Compound  Space group  Functional  Shortest Pt–neighbor distance in the first coordination shell [angstrom]  Longest Pt–neighbour distance in the first coordination sphere [angstrom]
monoclinic PtNi  P2/m, No. 10  DFT (PBEsol)  2.521  2.763